Calculated properties

r²SCAN predicts that Na2HfTeO6 (space group R-3) (remark: without LO-TO splitting) has a maximum zone-center phonon frequency (no LO-TO splitting) of 866 cm^-1. SevenNet-0+D3(BJ) (machine-learned potential) gives BaBeSnO4 (space group Cm, no. 8) (remark: without LO-TO splitting) a maximum zone-center phonon frequency (no LO-TO splitting) of 782 cm^-1. r2SCAN+D3 predicts that InTe (space group Fm-3m) (remark: without LO-TO splitting) has a maximum zone-center phonon frequency (no LO-TO splitting) of 88 cm^-1. r²SCAN predicts that BaFeN2 (space group C2/c, no. 15) (remark: without LO-TO splitting) has a maximum zone-center phonon frequency (no LO-TO splitting) of 729 cm^-1. r²SCAN gives CoNi8 (space group I4/mmm, no. 139) (remark: without LO-TO splitting) a maximum zone-center phonon frequency (no LO-TO splitting) of 281 cm^-1. SevenNet-l3i5 (machine-learned potential) gives WRu3 (space group P6_3/mmc, no. 194) (keeping the TaRu3 lattice) (remark: without LO-TO splitting) a maximum zone-center phonon frequency (no LO-TO splitting) of 206 cm^-1. r²SCAN predicts that InGa2Al2P5 (space group Imm2, no. 44) (remark: without LO-TO splitting) has a maximum zone-center phonon frequency (no LO-TO splitting) of 455 cm^-1. PET-OMAD, harmonic, on a structure that the potential relaxed and DFT didn't predicts that rock salt SrSe (remark: without LO-TO splitting) has a maximum zone-center phonon frequency (no LO-TO splitting) of 135 cm^-1. Measurements on it find a zone-centre TO phonon of 141 cm⁻¹. GGA-PBEsol predicts that Ag2Al2SSe3 (space group C2, no. 5) (+1.2% uniaxial strain parallel to [100]) (remark: without LO-TO splitting) has a maximum zone-center phonon frequency (no LO-TO splitting) of 407 cm^-1. PET-OMAD-S (machine-learned potential) gives Sr2AuAg (space group P4/mmm, no. 123) (remark: without LO-TO splitting) a maximum zone-center phonon frequency (no LO-TO splitting) of 134 cm^-1. HSE06+D3 predicts that stibnite Sb2S3 (space group Pnma) (+2% uniaxial strain along [001]) (remark: without LO-TO splitting) has a maximum zone-center phonon frequency (no LO-TO splitting) of 363 cm^-1. r²SCAN gives La2IrIn8 (space group P4/mmm, no. 123) (remark: without LO-TO splitting) a maximum zone-center phonon frequency (no LO-TO splitting) of 173 cm^-1.